DFT results

| Crystal | Space group | Theory | Result |
|---|---|---|---|
| Li4MgZr15N20 | Pm | r2SCAN | contrast of the reflectance between polarisations at 633 nm 12 points; mean ε2 of the transitions between bands from 800 to 2500 nm 8.9; mean absorption of a small sphere in water from 700 to 1350 nm 23.5 μm² per μm³; mean absorption of a small sphere in water from 400 to 700 nm 11.8 μm² per μm³ |
| Sc3AlO | Pm-3m | r2SCAN | contrast of the reflectance between polarisations at 633 nm 0 points; redness a* less yellowness b* -6.2 |